{"formula": "Ga2Se3", "sg": "I4_1md", "case": "at a temperature of 300 K", "xc": "r2SCAN+rVV10", "lattice thermal conductivity [W/(m·K)]": 2.7, "lattice thermal conductivity κ_pure of isotopically pure material [W/(m·K)]": 2.7, "κ_lat (grain size 100 nm) [W/(m·K)]": 1.5, "thermal diffusivity α (lattice only) [mm²/s]": 1.9, "volumetric specific heat at constant volume [MJ/(m³ K)]": 1.42, "specific-heat-weighted anharmonic phonon linewidth in percent of frequency": 1.5, "measured": "Ga2Se3 (phase not stated): thermal conductivity = 0.5 W/(m K) (298 K)"}
{"formula": "CuAuF5", "sg": "P-1", "case": "at 300 K", "xc": "r2SCAN meta-GGA", "lattice thermal conductivity [W/(m·K)]": 1.9, "lattice thermal conductivity κ_pure of isotopically pure material [W/(m·K)]": 1.9, "κ_lat (grain size 100 nm) [W/(m·K)]": 1.8, "thermal diffusivity α (lattice only) [mm²/s]": 0.74, "volumetric specific heat at constant volume [MJ/(m³ K)]": 2.57, "specific-heat-weighted anharmonic phonon linewidth in percent of frequency": 7.7}
{"formula": "NaCl-type MnTe", "case": "at a temperature of 300 K", "xc": "r2SCAN+rVV10", "lattice thermal conductivity [W/(m·K)]": 3.2, "lattice thermal conductivity κ_pure of isotopically pure material [W/(m·K)]": 3.2, "κ_lat (grain size 100 nm) [W/(m·K)]": 2.3, "thermal diffusivity α (lattice only) [mm²/s]": 1.9, "volumetric specific heat at constant volume [MJ/(m³ K)]": 1.67, "specific-heat-weighted anharmonic phonon linewidth in percent of frequency": 5.0, "measured": "MnTe (P63/mmc): thermal conductivity = 0.013 W/(cm K) (298 K, stoichiometric)"}
{"formula": "MnSrLi3N3", "sg": "R-3", "case": "at a temperature of 600 K", "xc": "r2SCAN meta-GGA", "lattice thermal conductivity [W/(m·K)]": 2.3, "lattice thermal conductivity κ_pure of isotopically pure material [W/(m·K)]": 2.3, "κ_lat (grain size 100 nm) [W/(m·K)]": 1.9, "thermal diffusivity α (lattice only) [mm²/s]": 0.71, "volumetric specific heat at constant volume [MJ/(m³ K)]": 3.28, "specific-heat-weighted anharmonic phonon linewidth in percent of frequency": 5.0}